We ran r2SCAN+rVV10 on NbNi3P3 [Pmmn] and found that its total spin moment is 0.00 μB per formula unit. When NaSc6SiBr12 [R-3] is calculated with r2SCAN, the total spin moment is 0.00 μB per formula unit. When NiZnGe2O6 [C2/c] is calculated with r2SCAN (remark: other calculations of this phase find no net moment), the total spin moment is 2.0 μB per formula unit. When V5Ge3 [I4/mcm] is calculated with HSEsol (remark: in its own antiferromagnetic order), the total spin moment is 0.00 μB per formula unit. We ran HSE06 on MnHfF6 [Fm-3m] (remark: other calculations of this phase find no net moment) and found that its total spin moment is 5.00 μB per formula unit. We ran r2SCAN+rVV10 on Al(C2N3)(CN2) [Pmma] and found that its total spin moment is 0.00 μB per formula unit. When ScOI [Pmmn] is calculated with rev-vdW-DF2, the total spin moment is 0.00 μB per formula unit. We ran r2SCAN on Co3B [I-4] and found that its total spin moment is 4.5 μB per formula unit.